DFT results

| formula | symmetry | case | functional | computed largest eigenvalue gap in the neighborhood of the Fermi level [eV] | computed E_gap (HOMO-LUMO) [eV] |
|---|---|---|---|---|---|
| ordered InTe0.125S0.375Se0.5 | #6 | neutral S antisite on the Se site (S_Se) (site 4 of 4), periodic cell with 32 atoms | r²SCAN+rVV10 | 0.961 | 0.961 |